{"formula": "orthorhombic BaFeNiP2", "sg": "F222", "xc": "MACE-MPA-0 (machine-learned potential)", "unit-cell volume (20 atoms) [Å³]": 366.1}
{"formula": "NiGa2", "sg": "Fm-3m", "xc": "DFT-r2SCAN", "unit-cell volume [Å³]": 178.1, "number of formula units Z": 4, "volume per atom [Å³]": 14.84}
{"formula": "triclinic Hg2FeWO6", "sg": "P-1", "xc": "r2SCAN+U", "unit-cell volume (Z = 2) [Å³]": 244.6}
{"formula": "monoclinic Co2O3", "sg": "C2/m", "xc": "r2SCAN+U", "unit-cell volume (20 atoms) [Å³]": 194.6}
{"formula": "NaMn2FeO6", "sg": "Pmmn", "xc": "DFT-r2SCAN", "unit-cell volume (20 atoms) [Å³]": 189.6}
{"formula": "Sc8C4Sb2AsP", "sg": "Imm2", "xc": "DFT-r2SCAN", "unit-cell volume [Å³]": 548.6, "number of atoms in the cell": 32}
{"formula": "monoclinic Ba2YTaO6", "sg": "C2/m", "xc": "MACE-MPA-0 (machine-learned potential)", "unit-cell volume [Å³]": 311.3, "number of formula units Z": 2}
{"formula": "NaZnBi", "sg": "P63mc", "xc": "DFT-PBEsol", "unit-cell volume [Å³]": 144.2, "number of atoms in the cell": 6}
{"formula": "cubic Y6Al2C", "sg": "Fm-3m", "xc": "DFT-PBEsol", "unit-cell volume (36 atoms) [Å³]": 882.0, "volume per atom [Å³]": 24.50}
{"formula": "cubic PdSi", "sg": "P213", "xc": "DFT-PBEsol", "unit-cell volume (8 atoms) [Å³]": 112.3, "volume per atom [Å³]": 14.03}
{"formula": "tetragonal PdFe8", "sg": "I4/mmm", "xc": "DFT-r2SCAN", "unit-cell volume (18 atoms) [Å³]": 219.5}
{"formula": "γ′-Cu3Al", "xc": "DFT-PBEsol", "unit-cell volume (Z = 2) [Å³]": 95.59}
{"formula": "Bi2I4O13", "sg": "P212121", "xc": "revTPSS", "unit-cell volume (76 atoms) [Å³]": 1208}
{"formula": "orthorhombic BaSrCu3O5", "sg": "Amm2", "xc": "SevenNet-0 (machine-learned potential)", "unit-cell volume [Å³]": 291.0, "number of formula units Z": 2, "volume per atom [Å³]": 14.55}
{"formula": "orthorhombic FeCd6", "sg": "Cmcm", "xc": "DFT-r2SCAN", "unit-cell volume (28 atoms) [Å³]": 573.1}
{"formula": "tetragonal Ti2Ga5", "sg": "P4/mbm", "xc": "DFT-r2SCAN", "unit-cell volume (Z = 2) [Å³]": 230.3}